Calculated properties

PtSiS3 (space group C2/m) / rVV10 / unit-cell volume 427.8 Å³ / number of formula units Z 4
fergusonite LaNbO4 (space group C2/c) / r2SCANh / unit-cell volume 333.6 Å³ / number of atoms in the cell 24
calcium niobium vanadium oxide CaNbVO6 (space group P1) / r2SCAN+rVV10 / unit-cell volume 115.3 Å³ / number of atoms in the cell 9
mercuric bromide (HgBr2) (space group Cmc21) / r2SCAN+rVV10 / unit-cell volume (Z = 4) 378.1 Å³ / volume per atom 31.51 Å³
rubidium magnesium thallium fluoride RbMgTlF4 (space group I4mm) / r2SCAN+D4 / unit-cell volume (14 atoms) 226.1 Å³ / volume per atom 16.15 Å³
gallium aluminum nitride Ga5AlN6 (space group P31m) / GFN1-xTB (tight binding) / unit-cell volume (Z = 1) 154.2 Å³
fcc vanadium / LDA / unit-cell volume 51.89 Å³ / number of atoms in the cell 4 / volume per atom 12.97 Å³
ordered Cd0.8Hg0.2S (space group R3m) / MACE-MPA-0 (machine-learned potential) / unit-cell volume (hexagonal axes) 794.4 Å³ / number of atoms in the cell 30
BeCdSn2Sb4 (space group I-4) / r2SCAN / unit-cell volume (16 atoms) 502.4 Å³
Sc-Zr-Fe compound ScZr2Fe (space group Pnma) / r2SCAN / unit-cell volume (Z = 4) 321.6 Å³ / volume per atom 20.10 Å³
Na2Al2Si2Te2Se5S (space group P-1) / r2SCAN+rVV10 / unit-cell volume (28 atoms) 782.3 Å³ / volume per atom 27.94 Å³
aluminum lead telluride AlPbTe3 (space group P-31m) / rev-vdW-DF2 / unit-cell volume 327.6 Å³ / number of formula units Z 2
CsLiBe2I4Br2 (space group P1) / r2SCAN+rVV10 / unit-cell volume (10 atoms) 334.0 Å³
Zr-Rh-Pd-Al compound Zr3Rh2PdAl3 (space group P-62m) / r2SCAN / unit-cell volume 156.0 Å³ / number of atoms in the cell 9
AgAsS2 (space group Cc) / r2SCAN / unit-cell volume (Z = 4) 341.9 Å³
potassium lithium magnesium sulfide KLiMgS2 (space group I-4m2) / PBEsol / unit-cell volume (10 atoms) 217.6 Å³
Hf3Si3N8 (space group P31c) / PET-OMAD-S (machine-learned potential) / unit-cell volume 371.7 Å³ / number of formula units Z 2 / volume per atom 13.27 Å³
simple cubic polonium / r2SCAN+rVV10 / unit-cell volume (1 atom) 36.44 Å³ / volume per atom 36.44 Å³
Ni-Zn-In-Bi compound NiZnInBi (space group P3m1) / PBEsol / unit-cell volume 79.41 Å³ / number of formula units Z 1 / volume per atom 19.85 Å³
scandium nickel boride ScNi3B2 (space group P6222) / r2SCAN / unit-cell volume (Z = 3) 182.2 Å³
KCdLuH6 (space group P3m1) / r2SCAN / unit-cell volume (Z = 1) 99.90 Å³
lead dioxide (PbO2) (space group Fm-3m) / r2SCAN+D3(BJ) / unit-cell volume 150.1 Å³ / number of atoms in the cell 12 / volume per atom 12.51 Å³
CuMoF6 (space group P63/mmc) / PBEsol / unit-cell volume 231.9 Å³ / number of formula units Z 2
Ca-Zn compound CaZn5 (space group P6/mmm) / SevenNet-0 (machine-learned potential) / unit-cell volume (Z = 1) 107.3 Å³
CdI2-type magnesium bromide (space group P-3m1) / LDA / unit-cell volume 75.08 Å³ / number of formula units Z 1
BaBi4O6Br2 (space group I4/mmm) / r2SCAN+D3(BJ) / unit-cell volume (26 atoms) 510.5 Å³
In4SSeTe4 (space group Cm) / rVV10 / unit-cell volume 604.9 Å³ / number of formula units Z 2
lead(II) fluoride (PbF2) (space group P41212) / r2SCAN / unit-cell volume (Z = 4) 213.5 Å³
HfZr2SeS5 (space group Cm) / r2SCAN+D3(BJ) / unit-cell volume 416.5 Å³ / number of formula units Z 2
Cu2SiSe3 (space group Cc) / HSE06 / unit-cell volume 504.0 Å³ / number of formula units Z 4
Mg-Ti-Pd compound Mg3TiPd4 (space group P4/mmm) / PBEsol / unit-cell volume (8 atoms) 124.8 Å³ / volume per atom 15.60 Å³
barium lead bromide BaPbBr6 (space group R-3m) / WC / unit-cell volume (hexagonal axes) 806.4 Å³ / number of atoms in the cell 24